r²SCAN+rVV10, Reuss's bound at 300 K run on zinc-blende GaSb (F-43m) finished: BR (300 K, r2SCAN) = 54.4 GPa [expt.: bulk modulus = 56 GPa (zincblende)]